DFT results

lithium thallium cerium bromide (LiTlCe2Br8) (P2/m, #10) by r2SCAN+U -> magnitude of the Ce spin magnetic moment with spin-orbit coupling 1.00 Bohr magnetons
potassium magnesium plutonium chloride (K3Mg2PuCl9) (P-3m1, #164) by r2SCAN+U -> magnitude of the Pu spin magnetic moment with spin-orbit coupling 5.31 Bohr magnetons, total ms (with SOC) 5.87 μB per formula unit
Ni5Pt7 (C2) by r2SCAN -> magnitude of the Ni spin magnetic moment with spin-orbit coupling 0.97 Bohr magnetons, total ms (with SOC) 6.72 μB per formula unit
Hf3VC2As2 (P3m1) by r2SCAN -> magnitude of the V spin magnetic moment with spin-orbit coupling 0.81 Bohr magnetons
cesium osmium tungsten oxide (CsOsWO6) (Imma, #74) by r2SCAN -> magnitude of the Os spin magnetic moment with spin-orbit coupling 1.08 Bohr magnetons, total ms (with SOC) 0.07 μB per formula unit
potassium silver mercury fluoride (K3AgHg2F9) (P-3m1, #164) by r2SCAN -> magnitude of the Ag spin magnetic moment with spin-orbit coupling 0.46 Bohr magnetons
intermetallic FeRh15Ir4 (P4/mmm, #123) by r2SCAN -> magnitude of the Fe spin magnetic moment with spin-orbit coupling 3.39 Bohr magnetons
rubidium cerium actinium selenide (Rb3CeAc2Se6) (C2/m, #12) by r2SCAN+rVV10 -> magnitude of the Ce spin magnetic moment with spin-orbit coupling 1.01 Bohr magnetons, total ms (with SOC) 0.99 μB per formula unit
BaCoCm2S5 (I4/mcm) by r2SCAN -> magnitude of the Co spin magnetic moment with spin-orbit coupling 2.26 Bohr magnetons, size of the spin moment μS per curium atom with spin-orbit interaction included 6.53 Bohr magnetons
Ra4CeMn3O12 (R-3m) by r2SCAN+U -> magnitude of the Mn spin magnetic moment with spin-orbit coupling 2.58 Bohr magnetons
TlCrMo2O8 (P-3m1) by r2SCAN+U -> magnitude of the Cr spin magnetic moment with spin-orbit coupling 2.36 Bohr magnetons
potassium thallium plutonium bromide (KTlPuBr6) (P-31c, #163) by r2SCAN+U -> magnitude of the Pu spin magnetic moment with spin-orbit coupling 3.83 Bohr magnetons, total ms (with SOC) 3.86 μB per formula unit
K2Y2PaSe6 (C2/m) by r2SCAN+rVV10 -> magnitude of the Pa spin magnetic moment with spin-orbit coupling 0.88 Bohr magnetons, total ms (with SOC) 0.93 μB per formula unit
magnesium iridium niobium oxide (MgIrNbO6) (P42nm, #102) by r2SCAN -> magnitude of the Ir spin magnetic moment with spin-orbit coupling 0.65 Bohr magnetons
sodium calcium osmium oxide (Na3Ca2OsO6) (C2/m, #12) by r2SCAN -> magnitude of the Os spin magnetic moment with spin-orbit coupling 1.38 Bohr magnetons
CsCuI2Cl6 (P-1, #2) by r2SCAN+rVV10 -> magnitude of the Cu spin magnetic moment with spin-orbit coupling 0.27 Bohr magnetons, total ms (with SOC) 0.20 μB per formula unit
potassium rhenium oxide (K2ReO4) (C2/m, #12) by r2SCAN -> magnitude of the Re spin magnetic moment with spin-orbit coupling 0.28 Bohr magnetons
actinium iron nitride (Ac2FeN3) (Immm, #71) by r2SCAN -> magnitude of the Fe spin magnetic moment with spin-orbit coupling 2.40 Bohr magnetons
intermetallic Hf3Co8Pd (R3m, #160) by r2SCAN -> magnitude of the Hf spin magnetic moment with spin-orbit coupling 0.29 Bohr magnetons, total ms (with SOC) 10.37 μB per formula unit
hexagonal nickel(II) telluride by r2SCAN -> magnitude of the Ni spin magnetic moment with spin-orbit coupling 0.43 Bohr magnetons
Sn2VCl6 (P21/c) by r2SCAN+U+rVV10 -> magnitude of the V spin magnetic moment with spin-orbit coupling 2.46 Bohr magnetons
thallium mercury plutonium bromide (TlHgPuBr6) (P-31c, #163) by r2SCAN+U -> magnitude of the Pu spin magnetic moment with spin-orbit coupling 4.65 Bohr magnetons, total ms (with SOC) 4.86 μB per formula unit
Ac2ZnFeO6 (C2/m) by r2SCAN+U -> magnitude of the Fe spin magnetic moment with spin-orbit coupling 3.59 Bohr magnetons, total ms (with SOC) 4.00 μB per formula unit
barium americate (C2/c, #15) by r2SCAN -> magnitude of the Am spin magnetic moment with spin-orbit coupling 4.40 Bohr magnetons